DFT results

Na3In(PO4)2 (C2/m) was studied in r2SCAN, where its EFG Vzz (In) equals -4.35 ×10²¹ V/m², its electric field gradient asymmetry η at the indium nucleus equals 0.60, its In NQCC (absolute value) equals 81.2 MHz, its highest-frequency In NQR line equals 13.1 MHz, its EFG Vzz (P) equals -2.22 ×10²¹ V/m² and its electric field gradient asymmetry η at the phosphorus nucleus equals 0.26.

Within r2SCAN, Hf4RhAg (No. 123) is found to have an unscreened Drude plasma frequency ħω_p of 3.75 eV, a minimum Drude plasma frequency over polarization directions of 2.37 eV, a lowest volume plasmon energy Ep of 13.27 eV, a percentage of solar radiation absorbed by an opaque slab of 43 %, a T_vis of a 10 nm film of 21 % and a hyperbolic spectral bandwidth Δ(ħω) of 0.00 eV.

Rb2ThF7 (No. 15) was studied in r2SCAN, where its EFG Vzz (Rb) equals 3.81 ×10²¹ V/m², its electric field gradient asymmetry η at the rubidium nucleus equals 0.47, its Rb NQCC (absolute value) equals 12.3 MHz, its highest-frequency Rb NQR line equals 6.36 MHz, its EFG Vzz (Th) equals 40.9 ×10²¹ V/m² and its electric field gradient asymmetry η at the thorium nucleus equals 0.82.

SnGe3Si8 (No. 156) was studied in TASK, where its hole effective mass mh* harmonically averaged over directions equals 0.222 mₑ.

Within r2SCAN, SrMg10Ag2 (Fmmm) is found to have a volume-normalized absorption cross section of a small nanosphere in water (400–700 nm) of 13 μm²/μm³ and a volume-normalized absorption cross section of a small nanosphere in water (700–1350 nm) of 2.6 μm²/μm³.

Within r2SCAN, monoclinic AlNbO4 (No. 12) ((001)-plane biaxial strain: +2%) is found to have a longest O bond length in the first coordination shell of 2.193 angstrom and a lattice strain Δd/d0 of the (001) planes of -1.127 %.

BaPdSn3 (No. 107) was studied in PBEsol with spin–orbit coupling, where its λep equals 0.33, its percentage of the electron-phonon coupling constant λ from the three lowest branches equals 31 %, its superconducting critical temperature Tc equals 0.00 K, its anisotropic Tc equals 0.00 K, its renormalized Sommerfeld coefficient γ0(1 + λep) equals 5.4 mJ/(K² mol of formula units) and its sum of the spin-up and spin-down DOS at the Fermi energy equals 0.35 per eV per atom.

Within r2SCAN, a substitutionally disordered alloy of Cr2Ga0.25Al0.75C (No. 194) is found to have a V/N of 11.3 Å³/atom.

A neutral missing carbon atom in Zr4InC2S (No. 187) (supercell size: 32 atoms) was studied in PBEsol, where its DOS near EF (about ±0.4 eV) equals 0.378 states/eV per atom.

BaSrPdO4 (No. 107) was studied in r2SCAN, where its EFG Vzz (Ba) equals -2.94 ×10²¹ V/m², its electric field gradient asymmetry η at the barium nucleus equals 0.00, its Ba NQCC (absolute value) equals 16.7 MHz, its highest-frequency Ba NQR line equals 8.37 MHz, its EFG Vzz (Sr) equals -1.06 ×10²¹ V/m² and its electric field gradient asymmetry η at the strontium nucleus equals 0.00.

Sc2CoSiGe (No. 12) was studied in PBEsol+DMFT, where its calculated bandgap energy equals 0.00 eV.

Within HSE06, Zn substituting for Ga in InGaSn2 (P4/mmm) (1 in 8) (remark: doubtful: the cells may differ in a second way, such as a distortion that only some of them made, so their differences needn't come from the stated change) is found to have a DOS near EF (about ±0.4 eV) of 0.431 states/eV per atom.